Calculated properties

Calculations on ScNbNi<sub>4</sub>Al<sub>2</sub> (space group P4/mmm, No. 123) with r2SCAN yield a modulus of rigidity (G) of 62.7 GPa, a Young modulus of 167 GPa, a Poisson's ratio ν of 0.33, a crystallographic density D<sub>x</sub> of 6.60 g/cc, a hydrostatic bulk modulus of 163 GPa and a universal anisotropy index A^U of 0.41.

Calculations on ErHP<sub>4</sub>O<sub>12</sub> (space group P2<sub>1</sub>/c, No. 14) with r2SCAN yield a modulus of rigidity (G) of 32.1 GPa, a Young modulus of 75.7 GPa, a Poisson's ratio ν of 0.18, a crystallographic density D<sub>x</sub> of 3.54 g/cc, a hydrostatic bulk modulus of 37.5 GPa and a universal anisotropy index A^U of 0.50.

With r2SCAN+U, we obtain for Na<sub>2</sub>Co<sub>5</sub>Mo<sub>4</sub>O<sub>16</sub>Cl<sub>4</sub> (space group P-1, No. 2) a modulus of rigidity (G) of 28.3 GPa, a Young modulus of 74.3 GPa, a Poisson's ratio ν of 0.31, a crystallographic density D<sub>x</sub> of 3.91 g/cc, a hydrostatic bulk modulus of 64.1 GPa and a universal anisotropy index A^U of 0.63. Measurements on Na2Co5Mo4O16Cl4 (C2/m) find a density of 3.92 g/cm³ (single crystal, X-ray density, X-ray diffraction).

Calculations on RhPdZnGa (space group P4mm) with r2SCAN yield a modulus of rigidity (G) of 56.7 GPa, a Young modulus of 154 GPa, a Poisson's ratio ν of 0.36, a crystallographic density D<sub>x</sub> of 10.4 g/cc, a hydrostatic bulk modulus of 183 GPa and a universal anisotropy index A^U of 2.0.